Ni₆Ge₂P (P6̄2m) was studied in r2SCAN, where its width of the hyperbolic frequency range equals 0.00 eV and its average interband ε₂ between 800 and 2500 nm equals 28.